Q: What does vdW-DF-cx give for orthorhombic InNbO2Cl2 (space group Amm2)?
A: The formation energy is -1.82 eV per atom.

Task: estimate the DFT-r2SCAN result for rhombohedral barium indium tantalum oxide (Ba2InTaO6) (space group R-3m).
Answer: formation energy -2.94 eV per atom

Q: What does DFT-PBEsol give for ErScCuZn (space group P4/nmm)?
A: The formation energy is -0.30 eV per atom.

Task: estimate the r2SCAN+rVV10 result for trigonal nickel palladium telluride (NiPd2Te6) (space group P-31m).
Answer: formation energy -0.31 eV per atom

Q: What does DFT-r2SCAN give for trigonal lithium zirconium telluride (LiZrTe2) (space group P-3m1)?
A: The formation energy is -1.12 eV per atom.

Q: What does DFT-PBE give for tetragonal cesium nickel sulfide (CsNi2S2) (space group I4/mmm)?
A: The formation energy is -0.60 eV per atom.

Task: estimate the rVV10 result for rhombohedral ordered Hf0.5Zr0.5N (space group R3m).
Answer: formation energy -1.53 eV per atom

Q: What does DFT-PBE give for Sr2Zn2As3 (space group C2/m)?
A: The formation energy is -0.79 eV per atom.

Q: What does DFT-r2SCAN give for HfTiBN (space group Cmcm)?
A: The formation energy is -1.44 eV per atom.

Q: What does DFT-PBE give for monoclinic In6Te4Se5 (space group Cm)?
A: The formation energy is -0.41 eV per atom.

Task: estimate the MS2 result for trigonal tantalum vanadium carbide (Ta3VC2) (space group P3m1) (remark: doubtful: it includes the strain energy of another functional's geometry).
Answer: formation energy -0.54 eV per atom

Q: What does DFT-r2SCAN give for orthorhombic europium palladium gold hydride (Eu2Pd5AuH) (space group Amm2)?
A: The formation energy is -0.59 eV per atom.

Measurements on Cs2Cr2O7 (phase not stated) find a formation enthalpy of -499.24 kcal/mol (298 K).
Task: estimate the DFT-r2SCAN result for monoclinic cesium chromium oxide (Cs2Cr2O7) (space group C2/m).
Answer: formation energy -2.01 eV per atom

Task: estimate the DFT-r2SCAN result for tetragonal TaSiSb (space group P4/nmm).
Answer: formation energy -0.31 eV per atom

Q: What does r2SCAN+rVV10 give for monoclinic lanthanum gold arsenide (La3Au3As4) (space group C2/m)?
A: The formation energy is -1.09 eV per atom.

Q: What does DFT-r2SCAN give for tetragonal Li-Ca-Ir compound Li2CaIr2 (space group I4/mmm)?
A: The formation energy is 0.14 eV per atom.

Q: What does DFT-PBE give for orthorhombic barium copper scandium sulfide (BaCuScS3) (space group Cmcm)?
A: The formation energy is -1.65 eV per atom.

Q: What does DFT (LDA) give for cubic ordered Mg2Si0.75Ge0.25 (space group Pm-3m)?
A: The formation energy is -0.21 eV per atom.

Q: What does DFT-r2SCAN give for monoclinic Rb-Ba-Ga-Bi compound Rb2Ba2GaBi3 (space group Pm)?
A: The formation energy is -0.70 eV per atom.

Task: estimate the r2SCAN+U result for rhombohedral magnesium manganese fluoride (MgMnF6) (space group R-3).
Answer: formation energy -3.05 eV per atom

In the lab, AgInSe2 (I-42d) shows a formation enthalpy of -241.8 kJ/mol, or -0.6265 eV/atom.
Q: What does HSEsol give for chalcopyrite AgInSe2 (space group I-42d)?
A: The formation energy is -0.53 eV per atom.

Task: estimate the DFT-r2SCAN result for cubic scandium nickel silicide (ScNi2Si) (space group Fm-3m).
Answer: formation energy -0.63 eV per atom

Task: estimate the DFT-PBEsol result for tetragonal Nb-Co-Ga compound NbCo2Ga (space group P4/mmm).
Answer: formation energy -0.26 eV per atom

Q: What does DFT-HSE06 give for hexagonal aluminum selenide (AlSe) (space group P63/mmc)?
A: The formation energy is -0.85 eV per atom.